* MnCo4Ga3 (Pmmm, No. 47): DFT-r2SCAN total spin moment per formula unit 5.08 μB
* Mn6RuPtO2 (P4/mmm, No. 123): DFT-PBEsol (remark: another spin order may be lower) total spin moment 18.56 μB/formula unit
* TiNb4 (I4/m, No. 87): DFT-r2SCAN net moment 0.00 μB/formula unit
* Rh4Ni2Pd3 (Immm): DFT-PBEsol (remark: another spin order may be lower) magnetic moment per formula unit 4.07 μB
* MnGa2 (P6/mmm, No. 191): optPBE-vdW total spin moment 0.00 μB/formula unit
* Li3FeS4 (I-42m): DFT-PBE total magnetic moment 1.00 μB per formula unit
* Ag3Au4 (Immm): r2SCAN+rVV10 net moment 0.00 μB/formula unit
* V4MoS8 (P63/mmc, No. 194): DFT-r2SCAN magnetic moment 2.05 μB per formula unit
* MoFe2B4 (Immm): DFT-r2SCAN (remark: other calculations of this phase find no net moment) total magnetic moment per formula unit 1.99 μB
* MnPd (P4/mmm, No. 123): WC (remark: not the ground state) magnetic moment per formula unit 4.40 μB
* 6H-perovskite Ba3ZnIr2O9: DFT-r2SCAN net magnetic moment 0.00 μB/formula unit
* Ca7Mg10Al16Te40 (R3): DFT-r2SCAN magnetic moment 0.00 μB/formula unit
* VPt3 (Pm-3m): DFT-HSE06 total spin moment 1.53 μB per formula unit
* Na5NiS4 (I-42m, No. 121): BEEF-vdW magnetic moment per formula unit 0.00 μB
* Dy2Pt5Si2 (P4/mmm, No. 123): DFT-PBEsol (remark: another spin order may be lower) total spin moment per formula unit 9.59 μB
* Hf23N24 (R-3m, No. 166): r2SCAN+rVV10 magnetic moment per formula unit 0.00 μB